{"formula": "ordered Hg0.5Zn0.5Te", "sg": "I-42d, No. 122", "xc": "HSE06 + SOC", "undoped conductivity over relaxation time (a, 600 K) [×10¹⁸ per Ω m s]": 0.0014, "undoped conductivity over relaxation time (a, 900 K) [×10¹⁸ per Ω m s]": 0.032, "undoped conductivity over relaxation time (c, 600 K) [×10¹⁸ per Ω m s]": 0.0013, "undoped conductivity over relaxation time (c, 900 K) [×10¹⁸ per Ω m s]": 0.030}
{"formula": "ZnInGaTe2Se2", "sg": "P1, No. 1", "xc": "r2SCAN + SOC", "undoped conductivity over relaxation time (900 K) [×10¹⁸ per Ω m s]": 0.00089}
{"formula": "α-silver gallium oxide", "xc": "r2SCAN + SOC", "remark": "The undoped crystal's own electrons and holes change the coefficient by 10 μV/K or more up to 10¹⁸ per cm³ at 900 K, and the second set's often at heavier doping and lower temperature too. Those values hang on the gap, and on giving electrons and holes the same relaxation time. r2SCAN usually makes a gap too narrow. HSE06 gives these bands a gap of 2.01 eV", "undoped conductivity over relaxation time (a, 600 K) [×10¹⁸ per Ω m s]": 0.00027, "undoped conductivity over relaxation time (a, 900 K) [×10¹⁸ per Ω m s]": 0.016, "undoped conductivity over relaxation time (c, 600 K) [×10¹⁸ per Ω m s]": 0.00044, "undoped conductivity over relaxation time (c, 900 K) [×10¹⁸ per Ω m s]": 0.026}
{"formula": "Ag2CdSiS4", "sg": "I-42m, No. 121", "xc": "r2SCAN + SOC", "undoped conductivity over relaxation time (a, 900 K) [×10¹⁸ per Ω m s]": 0.0016, "undoped conductivity over relaxation time (c, 900 K) [×10¹⁸ per Ω m s]": 0.0011}
{"formula": "alpha-sodium disulfide", "sg": "P-62m, No. 189", "xc": "r2SCAN + SOC", "remark": "The undoped crystal's own electrons and holes change the coefficient by 10 μV/K or more up to 10¹⁸ per cm³ at 900 K, and the second set's often at heavier doping and lower temperature too. Those values hang on the gap, and on giving electrons and holes the same relaxation time. r2SCAN usually makes a gap too narrow. HSE06 gives these bands a gap of 1.89 eV", "undoped conductivity over relaxation time (a, 600 K) [×10¹⁸ per Ω m s]": 2.7e-05, "undoped conductivity over relaxation time (a, 900 K) [×10¹⁸ per Ω m s]": 0.0021, "undoped conductivity over relaxation time (c, 600 K) [×10¹⁸ per Ω m s]": 0.00037, "undoped conductivity over relaxation time (c, 900 K) [×10¹⁸ per Ω m s]": 0.036}
{"formula": "ZnGaAsS", "sg": "R3m, No. 160", "xc": "r2SCAN + SOC", "undoped conductivity over relaxation time (a, 900 K) [×10¹⁸ per Ω m s]": 0.00066, "undoped conductivity over relaxation time (c, 900 K) [×10¹⁸ per Ω m s]": 0.00049}
{"formula": "Ba4Bi2O (barium bismuth oxide)", "sg": "I4mm, No. 107", "xc": "r2SCAN + SOC", "remark": "The undoped crystal's own electrons and holes change the coefficient by 10 μV/K or more up to 10¹⁸ per cm³ at 600 K and up to 10¹⁹ at 900 K, and the second set's often at heavier doping and lower temperature too. Those values hang on the gap, and on giving electrons and holes the same relaxation time. r2SCAN usually makes a gap too narrow. HSE06 gives these bands a gap of 0.49 eV", "undoped conductivity over relaxation time (300 K) [×10¹⁸ per Ω m s]": 0.00078, "undoped conductivity over relaxation time (600 K) [×10¹⁸ per Ω m s]": 0.073, "undoped conductivity over relaxation time (900 K) [×10¹⁸ per Ω m s]": 0.42}
{"formula": "β-tin selenide", "sg": "Cmcm, No. 63", "xc": "r2SCAN + SOC", "remark": "The undoped crystal's own electrons and holes change the coefficient by 10 μV/K or more up to 10¹⁸ per cm³ at 600 K and up to 10¹⁹ at 900 K, and the second set's often at heavier doping and lower temperature too. Those values hang on the gap, and on giving electrons and holes the same relaxation time. r2SCAN usually makes a gap too narrow. HSE06 gives these bands a gap of 0.45 eV", "undoped conductivity over relaxation time (a, 300 K) [×10¹⁸ per Ω m s]": 0.0050, "undoped conductivity over relaxation time (a, 600 K) [×10¹⁸ per Ω m s]": 0.23, "undoped conductivity over relaxation time (a, 900 K) [×10¹⁸ per Ω m s]": 1.1, "undoped conductivity over relaxation time (b, 300 K) [×10¹⁸ per Ω m s]": 0.0086, "undoped conductivity over relaxation time (b, 600 K) [×10¹⁸ per Ω m s]": 0.42, "undoped conductivity over relaxation time (b, 900 K) [×10¹⁸ per Ω m s]": 2.2}
{"formula": "LiBeSb (lithium beryllium antimonide)", "sg": "P63mc, No. 186", "xc": "HSE06 + SOC", "undoped conductivity over relaxation time (600 K) [×10¹⁸ per Ω m s]": 0.00014, "undoped conductivity over relaxation time (900 K) [×10¹⁸ per Ω m s]": 0.010}
{"formula": "CuTe2Br", "sg": "P21/c", "xc": "r2SCAN + SOC", "remark": "The undoped crystal's own electrons and holes change the coefficient by 10 μV/K or more up to 10¹⁸ per cm³ at 600 K and up to 10²⁰ at 900 K, and the second set's often at heavier doping and lower temperature too. Those values, of which some even have their sign reversed, hang on the gap, and on giving electrons and holes the same relaxation time. r2SCAN usually makes a gap too narrow. HSE06 gives these bands a gap of 1.25 eV", "undoped conductivity over relaxation time (600 K) [×10¹⁸ per Ω m s]": 0.011, "undoped conductivity over relaxation time (900 K) [×10¹⁸ per Ω m s]": 0.18}
{"formula": "AgSnSbS4", "sg": "Imma", "xc": "r2SCAN + SOC", "remark": "The undoped crystal's own electrons and holes change the coefficient by 10 μV/K or more up to 10²⁰ per cm³ at 300 K, up to 10²⁰ at 600 K and up to 10²¹ at 900 K, and the second set's often at heavier doping and lower temperature too. Those values, of which some even have their sign reversed, hang on the gap, and on giving electrons and holes the same relaxation time. r2SCAN usually makes a gap too narrow. HSE06 gives these bands a gap of 0.43 eV", "undoped conductivity over relaxation time (a, 300 K) [×10¹⁸ per Ω m s]": 0.68, "undoped conductivity over relaxation time (a, 600 K) [×10¹⁸ per Ω m s]": 3.0, "undoped conductivity over relaxation time (a, 900 K) [×10¹⁸ per Ω m s]": 6.8, "undoped conductivity over relaxation time (b, 300 K) [×10¹⁸ per Ω m s]": 0.98, "undoped conductivity over relaxation time (b, 600 K) [×10¹⁸ per Ω m s]": 4.0, "undoped conductivity over relaxation time (b, 900 K) [×10¹⁸ per Ω m s]": 8.2}
{"formula": "Ag2BiScSe4 (silver bismuth scandium selenide)", "sg": "P2/m, No. 10", "xc": "r2SCAN + SOC", "remark": "The undoped crystal's own electrons and holes change the coefficient by 10 μV/K or more up to 10¹⁸ per cm³ at 600 K and up to 10¹⁹ at 900 K, and the second set's often at heavier doping and lower temperature too. Those values hang on the gap, and on giving electrons and holes the same relaxation time. r2SCAN usually makes a gap too narrow. HSE06 gives these bands a gap of 0.70 eV", "undoped conductivity over relaxation time (300 K) [×10¹⁸ per Ω m s]": 0.00011, "undoped conductivity over relaxation time (600 K) [×10¹⁸ per Ω m s]": 0.043, "undoped conductivity over relaxation time (900 K) [×10¹⁸ per Ω m s]": 0.47}